AsSe2Zr6 (Pnnm) was studied in DFT-r2SCAN, where its DOS(EF) equals 0.71 per eV per atom.

La2NiSi (R3m) was studied in DFT-r2SCAN, where its DOS(EF) equals 0.34 per eV per atom.

LuNiSn (Pnma) was studied in DFT-r2SCAN, where its DOS(EF) equals 0.45 per eV per atom.

Within DFT-r2SCAN, CuInPdPt (Pmmm) is found to have a DOS(EF) of 0.21 per eV per atom.

Within DFT-r2SCAN, Ba2Cu4O8Y (Cmmm) is found to have a DOS(EF) of 0.15 per eV per atom.

Within DFT-r2SCAN, FePd6Ag3 (P21/m) is found to have a DOS(EF) of 0.50 per eV per atom.

Ca3Cu2Zn4 (C2/m) was studied in DFT-r2SCAN, where its DOS(EF) equals 0.55 per eV per atom.

Cu4HfPt (F-43m) was studied in DFT-r2SCAN, where its DOS(EF) equals 0.31 per eV per atom.

Within DFT-r2SCAN, ScCu6In6 (Immm) is found to have a DOS(EF) of 0.26 per eV per atom.

PdSn3Sr3 (C2/m) was studied in DFT-r2SCAN, where its DOS(EF) equals 0.35 per eV per atom.

Within DFT-r2SCAN, La4NiRh3 (Pmm2) is found to have a DOS(EF) of 0.42 per eV per atom.

Within DFT-r2SCAN, SrMgIn (C2/m) is found to have a DOS(EF) of 0.54 per eV per atom.

GaMgSb (Pnma) was studied in DFT-r2SCAN, where its DOS(EF) equals 0.073 per eV per atom.

AgAl8Y3 (R3m) was studied in DFT-r2SCAN, where its DOS(EF) equals 0.50 per eV per atom.

Ba6Ge2I3Cl (C2/m) was studied in r²SCAN+rVV10, where its DOS(EF) equals 0.13 per eV per atom.

Within DFT-r2SCAN, LaMg10Sr (Pmmm) is found to have a DOS(EF) of 0.54 per eV per atom.